First-principles data

* ordered Ra2BaHf2.5Ti0.5O9 (P-3m1): r2SCAN meta-GGA electronic permittivity by r2SCAN 4.61
* CuZn2AlS4 (I-42m): r2SCAN meta-GGA electronic permittivity by r2SCAN 5.65